Calculated properties

According to r²SCAN+U, F4InV in C2/c has a mean atomic volume of 14.8 A^3/atom.
At the r²SCAN+rVV10 level, Cl2I2Th in C2/m shows a calculated Eg (1L) of 3.05 eV and a calculated monolayer band gap with spin-orbit coupling of 2.89 eV.
According to r²SCAN's bands fitted to HSE06's (with spin-orbit coupling), Mg3ZnTe4 in I-42m (temperature: 900, bands: hse06, carriers: holes, doping: 19) has an Eg of the adopted band structure in HSE06 with spin-orbit interaction of 2.64 eV.
According to HSE06, GaLiMo2O8W in Cmc2_1 has a mean atomic volume of 10.7 A^3/atom.
At the r2SCAN level, the (111) surface plane of CNdRh3 in Pm-3m (outermost layer C, subsurface NdRh3) shows a work function of 3.95 eV.
According to HISS, Au2PtZn3 in P4/mmm has a density of states N(E) averaged over approximately EF ± 0.2 eV of 0.212 states/eV per atom.
According to r²SCAN+rVV10 shifted to the HSE06 gap, Ba3P4Sn2 in P2_1/c has a long-wavelength limit of the optical refractive index n∞ of 3.02, a high-frequency dielectric constant of 9.10, a 589 nm refractive index of 3.86, a double refraction at long wavelengths of 0.134, a birefringence at 589 nm of 0.186 and a photon energy at which the direct absorption coefficient reaches 1 μm⁻¹ of 1.67 eV.
According to r²SCAN with HSE06 band edges, a magnesium atom occupying a gallium lattice site in Ga7InO12 in P-1 (on the 2i (0.28, 0.04, 0.04) site) (remark: further charges may be stable) has a number of singly occupied orbitals in the 0 charge state of 1 and a number of singly occupied orbitals in the -1 charge state of 0.00.
According to r2SCAN, KBiF6 in P42/mcm has a magnitude of CQ(Bi) of 46.8 MHz and a position of the highest-frequency peak in the bismuth NQR spectrum of 7.80 MHz.
According to SevenNet-l3i5 (machine-learned potential), CdMg4O6Zn in C2/m has a ΔEf of -2.15 eV/atom.
At the PBEsol level, GeHfV in P4/nmm shows a mean atomic volume of 16.1 A^3/atom.
According to HSE06, Zr6CN5 in P-3m1 (remark: without LO-TO splitting) has an ω_max(Γ) of 605 cm-1.